We ran hybrid DFT (HSE06) on wurtzite ZnS in No. 186 and found that its magnetic moment per formula unit is 0.00 μB.

We ran r2SCAN+U on Li4Mn3Ti5O16 in No. 8 (remark: the magnetic order is undecided) and found that its magnetic moment is 5.00 μB/formula unit.